First-principles data

α-SrAl2O4 was studied in BEEF-vdW, where its volume of the conventional unit cell (Z = 4) equals 400.4 Å³.
the calcium gold antimonide CaAu8Sb3 (P1) was studied in r²SCAN, where its volume of the conventional unit cell (Z = 1) equals 250.3 Å³.
the manganese scandium selenide MnSc3Se6 (R3) was studied in r²SCAN, where its volume of the conventional unit cell (hexagonal axes, 30 atoms) equals 705.9 Å³.
Within GGA-PBEsol, MgGeO3 (Cm) is found to have a volume of the conventional unit cell (20 atoms) of 216.4 Å³ and a volume per atom of 10.82 Å³.
HfMoWTiO8 (Pm) was studied in GGA-PBEsol, where its volume of the conventional unit cell equals 135.9 Å³ and its number of formula units Z equals 1.
Within HSE, the molybdenum oxide Mo3O5 (P-1) is found to have a volume of the conventional unit cell (16 atoms) of 197.1 Å³.
Within PET-MAD-S 1.6+D3(BJ) (machine-learned potential), the magnesium zinc oxide MgZn3O4 (Pm-3m) is found to have a volume of the conventional unit cell of 76.05 Å³ and a number of formula units Z of 1.
Within GGA-PBEsol, the vanadium tungsten oxide VWO5 (Pmn21) is found to have a volume of the conventional unit cell of 176.3 Å³ and a number of formula units Z of 2.